r2SCAN run on WC-type RuB finished: volume of the unit cell = 20.10 Å³, number of atoms in the cell = 2
WC run on α′-Ag3In in Pm-3m finished: volume of the unit cell (4 atoms) = 72.22 Å³, volume per atom = 18.06 Å³